Computed values

1. Sc3OsC4 (C2/m): DFT-r2SCAN DOS at E_F with SOC 0.20 per eV per atom, cohesion energy calculated with SO coupling 6.84 eV per atom
2. Fe1 Ir1 Rh6 (No. 123): DFT-r2SCAN DOS at E_F with SOC 0.86 per eV per atom, cohesion energy calculated with SO coupling 5.38 eV per atom
3. Cu5Au5In2 (C2/m): DFT-r2SCAN DOS at E_F with SOC 0.28 per eV per atom
4. Hf2 Pd1 Sb3 (No. 115): DFT-r2SCAN DOS at E_F with SOC 0.42 per eV per atom
5. La3Ru4Sn13 (Pm-3n): DFT-r2SCAN DOS at E_F with SOC 0.43 per eV per atom
6. Ga2 Ir3 Mg1 (No. 123): DFT-r2SCAN DOS at E_F with SOC 0.17 per eV per atom
7. Co2 Ir1 (No. 191): DFT-r2SCAN DOS at E_F with SOC 0.74 per eV per atom, cohesion energy calculated with SO coupling 5.17 eV per atom
8. Ir1 Mn1 Ni6 (No. 123): DFT-r2SCAN DOS at E_F with SOC 0.92 per eV per atom, cohesion energy calculated with SO coupling 4.72 eV per atom
9. Mg5 Pd2 Sn4 (No. 55): DFT-r2SCAN DOS at E_F with SOC 0.30 per eV per atom
10. Al4 Fe1 Pt2 (No. 166): DFT-r2SCAN DOS at E_F with SOC 0.23 per eV per atom, cohesion energy calculated with SO coupling 5.02 eV per atom
11. Cr1 Ge2 Hf1 (No. 55): DFT-r2SCAN DOS at E_F with SOC 0.54 per eV per atom
12. Cr1 O8 P2 Tl1 (No. 148): r²SCAN+U DOS at E_F with SOC 0.30 per eV per atom
13. Nb1 Ni1 Te2 (No. 53): r²SCAN+rVV10 DOS at E_F with SOC 0.47 per eV per atom
14. Fe2Pd4Pt3 (C2/m): DFT-r2SCAN DOS at E_F with SOC 0.79 per eV per atom
15. Hf5 Ru3 (No. 123): DFT-r2SCAN DOS at E_F with SOC 0.63 per eV per atom, cohesion energy calculated with SO coupling 6.66 eV per atom
16. Bi1 Sc6 Sn2 Te3 (No. 12): r²SCAN+rVV10 DOS at E_F with SOC 0.26 per eV per atom